Computed values

At the DFT (PBEsol) level, the (010) Tb2Co3Ge5 surface (Ibam) shows a work function of 4.00 eV.
According to r2SCAN meta-GGA, HfZr2AgN (P4/mmm) has an electrons per atom (filled shells, Hf 5d) of 2.8, a band centre from the Fermi level (filled shells, Hf 5d) of -2.31 eV, an electrons per atom (filled shells, Zr 4d) of 2.9, a band centre from the Fermi level (filled shells, Zr 4d) of -2.19 eV, an electrons per atom (filled shells, Ag 4d) of 9.7 and a band centre from the Fermi level (filled shells, Ag 4d) of -5.05 eV.
At the r²SCAN+rVV10 with HSE06 band edges level, tetragonal MoO2(100) on top of orthorhombic perovskite NdScO3(001) (remark: this method failed a lab check: a barrier's change between two metals on one substrate; 4f levels left out) shows an electron barrier of 3.57 eV and a hole barrier of 2.55 eV.
At the r2SCAN meta-GGA level, Ti3NiZn2 (P4/mmm) shows a mean interband ε2 from 800 to 2500 nm of 33.
According to r2SCAN meta-GGA, RaLu2F8 (C2/m) has an energy above hull of 0.0 meV/atom, a cohesive energy of 5.91 eV/atom, a density of 7.90 g/cm³ and a formation energy with spin-orbit coupling of -4.345 eV/atom.
At the r²SCAN+rVV10 level, the full-Heusler Co2FeAl(100)/PbFCl-type NdSF(001) interface (remark: this method failed a lab check: work of separation) shows a work of separation of 2.54 J/m².
According to r²SCAN with spin-orbit coupling, self-consistent, ThFe4Ni8 (I4/mmm) has a self-consistent anisotropy constant K in r2SCAN of 0.77 MJ/m³ and a self-consistent anisotropy energy per magnetic atom in r2SCAN of 0.065 meV.
According to r²SCAN+rVV10, melt-quenched amorphous Ge–As–Te–Se (41 at.% Ge, 21 at.% As, 22 at.% Te and 16 at.% Se) (remark: a learned potential made the glass; this method failed its lab check; its conductivities tend to be low) has a Allen-Feldman thermal conductivity (100 K) of 0.159 W/(m K), a Allen-Feldman thermal conductivity (150 K) of 0.168 W/(m K), a Allen-Feldman thermal conductivity (200 K) of 0.172 W/(m K), a Allen-Feldman thermal conductivity (250 K) of 0.174 W/(m K), a Allen-Feldman thermal conductivity (400 K) of 0.176 W/(m K) and a Allen-Feldman thermal conductivity (500 K) of 0.177 W/(m K).
According to HSE06 hybrid DFT, Na3Ga3GeO8 (R-3m) has a calculated least direct gap of 5.29 eV and a calculated band gap with spin-orbit coupling of 5.19 eV.
At the r2SCAN meta-GGA level, Cu5O4(AsO4)2 (P-1) shows a gap slope with pressure of -35.9 meV/GPa, a calculated gap slope with log volume of 2.37 eV, a calculated least direct gap slope with log volume of 1.99 eV, a log moment slope with log volume of 0.21 and a hydrostatic bulk modulus of 66.0 GPa.
At the r2SCAN meta-GGA level, ScInS2 (R3m) (remark: signs depend on the cell's orientation) shows a Pockels coefficient (r33) of 25.0 pm/V, a Pockels coefficient (r13) of 6.98 pm/V, a Pockels coefficient (r22) of -5.85 pm/V and a Pockels coefficient (r51) of -2.09 pm/V.
At the r2SCAN meta-GGA level, La6RhAg5 (Cmmm) shows a states at the Fermi level per eV per atom of its element (La 5d) of 1.13, a states at the Fermi level per eV per atom of its element (La 4f) of 0.13, a states at the Fermi level per eV per atom of its element (Rh 4d) of 0.34 and a states at the Fermi level per eV per atom of its element (Ag 4d) of 0.075.
At the r2SCAN meta-GGA level, CaAg2AlS4 (I-42m) shows a colour CIELAB (L*) of 50, a colour CIELAB (a*) of -4, a colour CIELAB (b*) of -5 and a colour CIELAB (C*) of 6.
At the PBE0 level, Rb4K8SbAsBi2 (Imm2) shows a calculated smallest direct gap of 0.980 eV.
At the r2SCAN meta-GGA level, Zn2Be3Si5N10 (I212121) shows an energy of formation of -1.18 eV/atom.
According to r²SCAN + SOC, conduction-band electrons in RbTbS2 (R-3m) has a Seebeck coefficient at 900 K (doping 1e+18 per cm³) of -677 μV/K, a Seebeck coefficient at 900 K (doping 1e+19 per cm³) of -479 μV/K, a Seebeck coefficient at 900 K (doping 1e+20 per cm³) of -284 μV/K and a Seebeck coefficient at 900 K (doping 1e+21 per cm³) of -115 μV/K.